[r2SCAN] Ti2RhSr3O9 (P-3m1): resistivity–mean free path product along the worst axis = 162 ×10⁻¹⁶ Ω m², spin polarisation of the current = -100 %
[HSE06] Sc2CdSe4 (Fd-3m), Sm on the Cd site (remark: 4f levels left out): (+/0) thermodynamic transition level above the valence band edge = 1.34 eV, (+/0) thermodynamic transition level below the conduction band edge = 0.01 eV
[r2SCAN] AuMg2Sr8 (C2/m): intraband plasma frequency = 2.17 eV, root-mean-square Fermi velocity = 2.84 ×10⁵ m/s, resistivity–mean free path product (ρλ) = 32.5 ×10⁻¹⁶ Ω m², ħω_p,min = 2.07 eV, largest principal value of ω_p = 2.26 eV, ρλ along the most favorable axis = 29.2 ×10⁻¹⁶ Ω m²
[SevenNet-0 (machine-learned potential)] Al2InNSb2 (Cm): lowest ω_opt(Γ) (< 0 if imaginary) = 19.79 cm^-1